Simulation summary

compound & symmetry & case & method & Sommerfeld coefficient γ [mJ/(mol K²)] \\
\hline
Ni-Cu compound Ni3Cu2 & R-3m, No. 166 & (10-11) surface, 6.4-Å-thick slab & PBEsol+DMFT & 116.95 \\
Cu2Zn2SSe3 & Cmmm & - & PBEsol+DMFT & 6.224 \\
MnCoHfSi2 & I-4m2 & - & PBEsol+DMFT & 11.410 \\
YMn2B6 & Immm & - & PBEsol+DMFT & 25.020 \\